According to r2SCAN+rVV10, under hydrostatic pressure, Ge2RuI6 [C2/m] has a bulk modulus from hydrostatic compression of 17 GPa.